Simulation summary

- lead tin telluride PbSnTe2 (R-3m): PBE unit cell volume (hexagonal axes, 12 atoms) 407.3 Å³, volume per atom 33.94 Å³
- β-CrO(OH) (Pmn21): r2SCAN+U volume of the unit cell (8 atoms) 62.56 Å³
- Mg2FeTi3N6 (P2/m): r2SCAN unit cell volume 232.1 Å³, number of formula units Z 2
- ScZr2Ni9 (R-3m): r2SCAN unit cell volume (hexagonal axes, Z = 3) 456.5 Å³, volume per atom 12.68 Å³
- Na2H2S (C2/c): r2SCAN unit cell volume 291.7 Å³, number of formula units Z 4
- NiAs-type TiSe: r2SCAN+rVV10 conventional cell volume 70.92 Å³, number of formula units Z 2, volume per atom 17.73 Å³
- Pd-Hg compound Pd7Hg (Fm-3m): PET-MAD-S 1.6 (machine-learned potential) conventional cell volume 496.5 Å³, number of atoms in the cell 32
- CeCuOS (P4/nmm): PBEsol unit-cell volume 122.6 Å³, number of atoms in the cell 8
- tantalum germanide Ta5Ge (P2/m): HSE12s unit cell volume 104.9 Å³, number of atoms in the cell 6, volume per atom 17.49 Å³
- gold aluminum fluoride Au2AlF5 (Immm): PET-MAD-S 1.6 (machine-learned potential) unit cell volume (16 atoms) 211.7 Å³
- barium magnesium selenide BaMgSe2 (Cm): PBEsol unit cell volume 213.7 Å³, number of atoms in the cell 8
- sodium strontium oxide Na2SrO2 (P-3m1): HSE06 volume of the conventional unit cell (Z = 1) 75.31 Å³, volume per atom 15.06 Å³